Task: estimate the PBEsol result for Sr2Ag3Al in Cm.
Answer: mean distance between the Ag site and its first-shell neighbors 3.099 Å